crystal & symmetry & case & method & result \\
\hline
NiCu₆Sn & C2/m, monoclinic & - & r2SCAN & theoretical energy gap 0.00 eV \\
Na₅AuSb₂ & R-3m, rhombohedral & 121Sb Mössbauer spectroscopy & r2SCAN+rVV10 & Sb Mössbauer shift δ (w.r.t. InSb) 1.10 mm/s; quadrupolar coupling constant at the Sb nucleus -5.49 mm/s; principal EFG component Vzz at the Sb site 12.5 ×10²¹ V/m²; η of the EFG at Sb 0.00 \\
thallium tetrafluoroaluminate & I4/mcm, tetragonal & CB electrons & HSE06+SOC & peak τ-scaled power factor σS²/τ at 300 K 13 ×10¹⁰ W/(m K² s); peak τ-scaled power factor σS²/τ at 600 K 39 ×10¹⁰ W/(m K² s); peak τ-scaled power factor σS²/τ at 900 K 66 ×10¹⁰ W/(m K² s) \\
Ni5ZnAl2 & I4/mmm & - & r2SCAN & C_abs/V of a small sphere in water (400–700 nm) 23 μm²/μm³; C_abs/V of a small sphere in water (700–1350 nm) 5.7 μm²/μm³ \\